r2SCAN predicts that a neutral V_Si center in diamond cubic Si [No. 227] (Si-rich) has a change of net moment of 0.0 μB.

r2SCAN gives NbNi15Cu4 [P4/mmm] a states at the Fermi level of 0.74 per eV per atom.

r2SCAN predicts that η-Hf3N2 [R-3m] has an electrons per atom (filled shells, Hf 5d) of 2.6, a band centre from the Fermi level (filled shells, Hf 5d) of -3.01 eV, an electrons per atom (filled shells, N 2p) of 4.1 and a band centre from the Fermi level (filled shells, N 2p) of -5.51 eV.

r2SCAN predicts that LaNi2Pt3 [P6/mmm] has a largest spin moment within a sphere of 0.39 μB.

r2SCAN+rVV10 gives V2SeS3 [No. 6] an electrons per atom (filled shells, V 3d) of 3.7, a band centre from the Fermi level (filled shells, V 3d) of -2.79 eV, an electrons per atom (filled shells, Se 4p) of 4.3, a band centre from the Fermi level (filled shells, Se 4p) of -3.01 eV, an electrons per atom (filled shells, S 3p) of 4.5 and a band centre from the Fermi level (filled shells, S 3p) of -3.55 eV.

When BaCO3 (witherite, Pnma) is measured, the refractive index is 1.6 (powder, pigment, direction-averaged). HSE06+BSE gives BaCO3 [No. 160] a binding energy of the lowest direct exciton of 2.115 eV and a refractive index at 589 nm with excitons of 1.784.

HSE06 predicts that a (11-20)-oriented Ta3C2 surface [No. 166] (slab thickness = 9.4 Å) (remark: doubtful: it includes the strain energy of another functional's geometry) has a surface energy of 3.8 J/m2.

r2SCAN predicts that GaCo3C [No. 221] has a bulk modulus of 220 GPa.